First-principles data

| Compound | Symmetry | Case | Functional | Result |
|---|---|---|---|---|
| Y2LuScO6 | P2_1/c, No. 14 | - | HSE03 | calculated minimum direct energy gap 5.816 eV; hole conductivity effective mass (directional harmonic mean) 0.967 m_e |
| Ba8Ti3Nb4O24 | P-3m1, No. 164 | carriers: electrons | HSE06 without spin-orbit coupling, at 300 K | DOS mass of electrons mde (HSE06 w/o SOC) 1.61 m_e |
| Ba3In2Se6 | C2/c, No. 15 | - | r²SCAN+rVV10 | second-order elastic constant C46 -2.9 GPa |
| Y3AlO6 | R-3, No. 148 | neutral antisite Al on the Y sublattice (AlY), vs. pure elements, 40 atoms/cell | r²SCAN+D3(BJ)-ATM | formation enthalpy 3.04 eV |